Computed values

Q: What does DFT-r2SCAN give for the 99Ru Mössbauer parameters of Ba2Ru3O8 [C2/m, monoclinic]?
A: The ⟨δ⟩ relative to Ru metal is -0.26 mm/s.